ThZn4 (space group I4/mmm, No. 139) by r2SCAN (remark: metallic, and in good metals electrons carry most of the heat) -> ratio of bulk modulus to shear modulus 1.86, longitudinal acoustic velocity 4.35 km/s, transverse sound velocity 2.43 km/s, Debye sound velocity vD 2.71 km/s, T_Debye 305 K, κL,min 0.73 W/(m K)
SrCaTi2O6 (space group P4/mmm, No. 123), (1,1) superlattice by HSE06 -> theoretical density 4.569 g/cm^3, mean nearest-neighbour distance 2.088 Å, a-axis length 3.872 Å, lattice parameter c 7.741 Å, average distance d_avg from Sr to the 12 nearest atoms 2.758 Å, average distance d_avg from Ca to the 12 nearest atoms 2.718 Å
beta-V2N (space group P-31m), dilute Cu solute by r2SCAN (remark: it replaces V) -> ΔH_sol at saturation 2.20 eV, solute misfit volume 0.6 Å³ per solute atom
Zr4GeSi (space group I422, No. 97), -1.5% isotropic strain within the (100) plane by MACE-MPA-0 (machine-learned potential) -> wavenumber of the lowest-lying optical phonon at the Brillouin zone centre (negative if imaginary) 104.7 cm⁻¹
Y2Pt4CuAl3 (space group P-4m2, No. 115) by r2SCAN -> C_abs/V of a small sphere in water (400–700 nm) 23 μm²/μm³, C_abs/V of a small sphere in water (700–1350 nm) 5.0 μm²/μm³
CsRbGa2H8 (space group R-3m, No. 166) by r²SCAN shifted to the HSE06 gap -> energy at which direct absorption first reaches 1 per micrometre 5.96 eV, calculated excess of the optical onset over the energy gap 0.27 eV, energy at which direct absorption first reaches 10 per micrometre 6.11 eV, direct absorption coefficient at 589 nm 0.00 per μm, ideal PCE at 0.5 μm absorber thickness (direct transitions only) 0.0 %
CoAuS2 (space group P63/mmc, No. 194) by HSE06 with spin–orbit coupling -> relaxation-time-normalized electrical conductivity of the undoped crystal at 600 K 0.00011 ×10¹⁸ per Ω m s, relaxation-time-normalized electrical conductivity of the undoped crystal at 900 K 0.0093 ×10¹⁸ per Ω m s
BiNbSe (space group C2/m, No. 12) by r2SCAN -> L* (CIELAB colour) 74, redness (a*) -2, CIELAB b* -2, metric chroma C*ab 3
Si, B–Na complex (B_Si–Na_i) by HSE06 -> binding energy (Fermi energy at the valence band edge, energy released on pairing) 0.28 eV, binding energy (Fermi energy at mid-gap, energy released on pairing) 0.28 eV, binding energy (Fermi energy at the conduction band edge, energy released on pairing) 0.28 eV, binding energy (neutral pair from neutral constituents, energy released on pairing) 1.42 eV
CuVS3 (space group Pnma, No. 62) by r2SCAN -> me* 1.80 mₑ
SrPaNbO6 (space group P-31c) by HSE06 -> calculated electronic band gap 4.97 eV
MgCuP (space group Pnma, No. 62), Zn incorporated on the Cu sublattice by r²SCAN with HSE06 band edges (remark: further charges may be stable) -> (1+/0) CTL above the VBM 0.48 eV, (1+/0) CTL below the CBM 0.01 eV
TlSi17Sb (space group P3m1) by r2SCAN -> atomic volume 21.9 Å³/atom
CuAlTeSe (space group Cc, No. 9), Cu vacancy by HSE06 -> (0/1−) CTL above the VBM 0.07 eV, (0/1−) CTL below the CBM 2.09 eV
CaPt4Sn (space group F-43m, No. 216) by r2SCAN -> ΔHf -0.64 eV/atom
BaScCuSe3 (space group P21/m, No. 11), Bi incorporated on the Se sublattice (next to 1 Cu and 2 Sc), substituted fraction x = 1/12 by HSE06 (remark: doubtful: a missing or small moment may come from starting with too little spin, or none) -> ΔE_sub 3.73 eV
Sr(PF6)2 (space group P-4m2, No. 115) by r²SCAN+rVV10 and r²SCAN -> position of the strongest infrared absorption band 815 cm⁻¹, absolute infrared intensity of the most intense band 1770 km/mol, ΣI_IR 4212 km/mol, frequency of the highest polar LO mode 970 cm⁻¹
Ti2Cu (space group Cmcm, No. 63) by r2SCAN -> maximum ρλ over the transport axes 28.0 ×10⁻¹⁶ Ω m²
CaMn2O5 (space group Pmmn, No. 59) by BEEF-vdW (remark: not the ground state) -> largest local magnetic moment (spin contribution) 2.658 μB
Mg2NbN3 (space group C2/c, No. 15) by r2SCAN -> E_hull 0.0 meV atom⁻¹, energy of cohesion 5.28 eV/atom, theoretical density 4.14 g/cm^3
NaSeO2Cl (space group P21/m, No. 11) by r2SCAN -> EFG tensor eigenvalue Vzz for Na 0.46 ×10²¹ V/m², Na-site field-gradient asymmetry parameter 0.19, absolute value of eQV_zz/h at the sodium nucleus 1.15 MHz, highest ν_NQR(Na) 0.578 MHz, EFG tensor eigenvalue Vzz for Se -41.0 ×10²¹ V/m², Se-site field-gradient asymmetry parameter 0.51
NiPt3Si4 (space group P21/m, No. 11), at T = 600 K by r2SCAN -> frequency at which the normalised accumulated lattice thermal conductivity reaches 50% 53 cm⁻¹, frequency at which the normalised accumulated lattice thermal conductivity reaches 90% 141 cm⁻¹
rhombohedral Sb by HSE06+D3 -> calculated electronic band gap 0.00 eV; vs experimental value: Sb (amorphous): band gap = 0.1 eV
Fe2InSi (space group P4/mmm), no spin by HISS -> calculated electronic band gap 0.00 eV